First-principles data

At the r2SCAN+U level, TlFeTeO6 (space group P-31c, No. 163) shows an in-plane electron effective mass m*_ab of 0.27 m_0 and an electron mass parallel to the c-axis of 0.24 m_0.
According to r2SCAN+rVV10, non-crystalline silicon barium oxynitride (Ba/(Si+Ba) = 0.35, N/(N+O) = 0.55) (remark: a learned potential made the glass) has a specific heat capacity in the harmonic approximation at 100 K of 0.185 J/(g K), a specific heat capacity in the harmonic approximation at 150 K of 0.267 J/(g K), a specific heat capacity in the harmonic approximation at 200 K of 0.335 J/(g K), a specific heat capacity in the harmonic approximation at 250 K of 0.391 J/(g K), a specific heat capacity in the harmonic approximation at room temperature of 0.438 J/(g K) and a specific heat capacity in the harmonic approximation at 400 K of 0.506 J/(g K).
At the r2SCAN meta-GGA level, MgRuP (magnesium ruthenium phosphide) (space group Pnma, No. 62) shows a n(Ru 4d) per atom summed over filled states of 7.6, an occupied Ru 4d band centre relative to E_F of -2.94 eV, a n(P 3p) per atom summed over filled states of 3.8 and an occupied P 3p band centre relative to E_F of -5.08 eV.
According to r2SCAN meta-GGA, Sr2CoSbN (space group P4/mmm) has a heat of formation of -0.77 eV/atom.
According to r2SCAN meta-GGA, Y5AgGa4 (space group P4/mmm) has a G of 35.6 GPa, a tensile modulus of 91.4 GPa, a Poisson's coefficient ν of 0.28, a ρ of 6.02 g/cm^3, a modulus of hydrostatic compression of 70.2 GPa and a universal elastic anisotropy index of 1.1.
According to r2SCAN meta-GGA, Co6CuAg intermetallic (space group Pmm2, No. 25) (at 10 GPa) has a longest Co bond length in the first coordination shell of 2.719 Å and a relative change in volume ΔV/V_0 of -4.851 %.
According to r2SCAN+rVV10, SrCdIn2Cl6 (strontium cadmium indium chloride) (space group P4mm, No. 99) has an in-plane electron effective mass m*_ab of 0.61 m_0 and an electron mass parallel to the c-axis of 0.56 m_0.
According to r2SCAN meta-GGA, the (011) surface of CuV6O15 (space group P-1) (ending in 2 O over Cu) has a WF of 5.85 eV.
According to r2SCAN+U, CaFe2NpO6 (calcium iron neptunium oxide) (space group P1, No. 1) has a magnetic moment at the Np site of 1.11 Bohr magnetons.
At the r2SCAN+rVV10 level, AlB2N3 (space group C2/m, No. 12) (at 1 GPa) shows a longest N bond length in the first coordination shell of 1.514 Å and a relative change in volume ΔV/V_0 of -2.524 %.
According to r2SCAN meta-GGA, HfRuIrZn intermetallic (space group F-43m, No. 216) has an interband ε_2 at 0.5 eV of 81, an interband ε_2 at 0.75 eV of 43, an interband ε_2 at 1 eV of 11, an interband ε_2 at 1.25 eV of 19, an interband ε_2 at 1.5 eV of 14 and an interband ε_2 at 2 eV of 22.
At the r2SCAN+rVV10 level, P42/mnm MoO2(100) on I4/mmm ZrAl3(001) shows an ideal work of separation (W_sep) of 2.37 J m-2, a shortest interfacial contact distance of 1.76 Å and a Φ(MoO2) − Φ(ZrAl3) of 1.96 eV.
At the r2SCAN+rVV10 level, amorphous Si71La19Sr10 oxide (remark: a learned potential made the glass) shows a mass density of 3.43 g/cm^3.
According to r2SCAN meta-GGA, Ti5TaRh4 intermetallic (space group P4/mmm, No. 123) has a calculated band gap with SOC of 0.00 eV.
At the r2SCAN+rVV10 level, MgZnTe2 (space group Pna21) (at 300 K) shows a median phonon MFP for thermal transport of 290 nm, a v_median of heat-carrying phonons of 1.8 km s⁻¹ and a median phonon scattering time for heat-carrying modes of 140 ps.
According to HSE06 hybrid DFT, GaAlB2N4 (space group Amm2, No. 38) (-2.25% biaxial strain in the (001) plane) has a calculated minimum direct band gap of 4.706 eV, an elastic strain energy of 14.30 meV/atom and a mean in-plane stress (negative in compression) of -12.61 GPa.